Mg3ZnO4 in Pmm2 by WC → unit cell volume 90.43 Å³, number of atoms in the cell 8
NiAl3 in Pmmm by PET-OMAD-S (machine-learned potential) → volume of the unit cell 55.04 Å³, number of atoms in the cell 4
D03 AlV3 by PET-OMAD-S (machine-learned potential) → cell volume V (Z = 4) 215.0 Å³, volume per atom 13.44 Å³
ordered Al0.75Ga0.25P in Pm by SCAN → volume of the unit cell (8 atoms) 163.1 Å³
PdThTe2 in P3m1 by r²SCAN+rVV10 → unit-cell volume (4 atoms) 129.2 Å³
LuInGa2O6 in Cm by PBEsol → cell volume V (Z = 2) 242.7 Å³, volume per atom 12.14 Å³
GeO2 in I-43m by r2SCAN → cell volume (36 atoms) 721.1 Å³
HgInPS in R3m by B3LYP → cell volume (hexagonal axes) 325.5 Å³, number of atoms in the cell 12, volume per atom 27.12 Å³
Al2SnSb2 in Pnma by HSE06+D3 → unit-cell volume 585.0 Å³, number of formula units Z 4, volume per atom 29.25 Å³
C12H10BrN3O2S in P-1 by r²SCAN+rVV10 → unit cell volume 632.8 Å³, number of formula units Z 2
Ti2Re2S7Te in Pm by HSE06+D3(BJ) → unit cell volume 211.2 Å³, number of formula units Z 1
LiCa2Mg in P4/mmm by r2SCAN → conventional cell volume (Z = 1) 127.2 Å³